formula, symmetry, case, theory, lowest zone-center optical phonon frequency (negative if imaginary) [cm-1]
LaScCS, "R3m, rhombohedral", -, HSE06, 126.1
CrB-type YGe, Cmcm, -3.6% uniaxial strain along [100], AM05, 110.5
Sc3Ga2Al2N7, "R-3m, rhombohedral", lattice fixed to that of Sc3In2Al2N7, HSE06, -116.9
WRu3Si4, "R3, rhombohedral", "+0.75% shear, axes [11-20] and [1-100]", PET-MAD-S 1.6 (machine-learned potential), 110.5